[r²SCAN with HSE06's shift] melt-quenched amorphous silicon-carbon-hydrogen (59 at.% Si, 21 at.% C and 20 at.% H, 2.345 g/cc) (remark: a learned potential made the glass; this method failed a lab check: refractive index): n (λ = 633 nm) = 3.264
[r²SCAN+U] murdochite-type Ni₆MnO₈ (Fm3̄m): shear elastic modulus = 96 GPa, Young modulus = 245 GPa
[r²SCAN+SOC] LiCuHgPbTe₄ (I4̄): calculated bandgap = 0.0 eV
[PET-MAD-S 1.6 (machine-learned potential)] Ga₂At₃ (I4₁/amd), (110) biaxial strain, ε = -1.5%: strain energy per atom = 1.490 meV atom⁻¹, mean in-plane normal stress in the tension-positive convention = -0.426 GPa
[r2SCAN] Th₂N₂Se (P3̄m1): high-frequency dielectric constant ε∞ = 7.39, ε_ionic = 14.1, n = 2.72, birefringence Δn = 0.042, optical reflectivity at photon energies below Eg = 0.213, high-frequency polarizability α∞ = 16.5 Å³ per formula unit
[r²SCAN+rVV10] P-3m1 Co2AlSi2(0001) on P63/m Si3N4(0001) (remark: this method failed a lab check: work of separation): work of separation W_sep = 3.33 J/m^2
[HSE06] CsH₂PO₂ (Pnma): calculated minimum direct band gap = 6.84 eV, calculated band gap in the presence of spin-orbit coupling = 6.74 eV
[LAK] Mg₂ScPd (Cmcm): average DOS within approximately ±0.4 eV of the Fermi level = 0.568 states/eV per atom
[r²SCAN+U+rVV10 shifted to the HSE06 gap] MgMn₃Br₈ (R3̄m): E_onset (direct absorption, α = 1/μm) = 5.13 eV, calculated absorption threshold measured from the band-gap energy = 0.84 eV, E_onset (direct absorption, α = 10/μm) = 5.64 eV, linear absorption coefficient (direct transitions, 589 nm) = 0.00 per μm, ideal solar cell efficiency for a 0.5 μm thick absorber with direct absorption only = 0.0 %
[HSE06 + spin-orbit coupling] Ge₃TeSe₂ (P3m1), hole-type charge carriers: S at carrier concentration 1e+18 cm⁻³ and T = 600 K = 464 μV/K, S at carrier concentration 1e+19 cm⁻³ and T = 600 K = 358 μV/K, S at carrier concentration 1e+20 cm⁻³ and T = 600 K = 176 μV/K, S at carrier concentration 1e+21 cm⁻³ and T = 600 K = 75 μV/K
[optB86b-vdW] MnSiO₃ clinopyroxene (remark: in its own antiferromagnetic order): total magnetic moment per atom = 0.0 μB/atom
[r2SCAN] antifluorite Li2S (Fm-3m): ΔE_hull = 0.0 meV atom⁻¹, atomization energy per atom = 3.55 eV/atom, mass density = 1.66 g/cm^3; vs observed: cohesive energy = 250.8 kcal/mol (antifluorite), density = 1.66 g/cm³ (given as specific gravity)
[r2SCAN] BaYZn₃GaO₇ (P6₃mc): electron band mass = 0.34 m₀
[r2SCAN] KIn3Cr2O8(OH)6 (R-3m): vibrational free energy F_vib at T = 50 K = 124 meV atom⁻¹, vibrational free energy F_vib at T = 100 K = 122 meV atom⁻¹, vibrational free energy F_vib at T = 200 K = 113 meV atom⁻¹, vibrational free energy F_vib at T = 298 K = 97 meV atom⁻¹, vibrational free energy F_vib at T = 600 K = 17 meV atom⁻¹, vibrational free energy F_vib at T = 1000 K = -137 meV atom⁻¹
[r2SCAN] YMn₂Ge₂ (I4/mmm): magnetization = 0.00 T, magnitude of the spin polarisation P at the Fermi energy = 0.00 %
[r²SCAN+U] (001)-oriented FeSn(PO₄)₂ surface (P2₁/m), top layer O, then P: directionally averaged tensile surface stress = 1.0 N/m
[HSE06] w-AlN, substitutional oxygen on the nitrogen site paired with substitutional zirconium on the aluminum site: (+2/+1) charge transition level above the VBM = 3.61 eV, (+2/+1) charge transition level below the CBM = 1.99 eV, (+1/0) charge transition level above the VBM = 4.44 eV, donor ionization energy (+1/0) = 1.16 eV, acceptor ionization energy (0/−1) = 4.71 eV, (0/−1) charge transition level below the CBM = 0.89 eV
[r2SCAN] Y₂ZnAl₃ (Fmmm): ρλ product along the least favorable axis = 19.2 ×10⁻¹⁶ Ω m²
[r²SCAN+rVV10] CuGaICl₃ (P1): NN Ga–Cl separation = 2.21 Å, NN Cu–Cl separation = 2.32 Å, NN Ga–I separation = 2.53 Å
[r2SCAN] Bi₁₀Mo₃O₂₄ (C2): Bi-projected ⟨ωph⟩ = 104 cm⁻¹, Mo-projected ⟨ωph⟩ = 279 cm⁻¹, O-projected ⟨ωph⟩ = 382 cm⁻¹
[PBEsol+DMFT] CoIn₄Cu₅ (P3m1): largest persistent d-electron local moment in the paramagnet = 1.557 μB, largest instantaneous d-shell magnetic moment = 1.824 μB
[r²SCAN+rVV10] PuBr3-type NdBr₃: neodymium 5d occupation number per atom = 1.7, bromine 4p occupation number per atom = 5.3, normalized first moment of the occupied Br 4p projected density of states about the VBM = -1.83 eV
[r²SCAN+rVV10] Rb₃Ce₂PaS₆ (C2/m): rubidium 4p occupation number per atom = 6.0, occupied Rb 4p band center relative to the Fermi level = -12.78 eV, cerium 5d occupation number per atom = 1.7, cerium 4f occupation number per atom = 1.3, occupied Ce 4f band center relative to the Fermi level = -0.90 eV, protactinium 6d occupation number per atom = 2.3
[r²SCAN with HSE06's shift] amorphous Hf51Zr37Al12 oxide (remark: a learned potential made the glass): calculated Tauc bandgap Eg = 5.313 eV, n (λ = 633 nm) = 2.110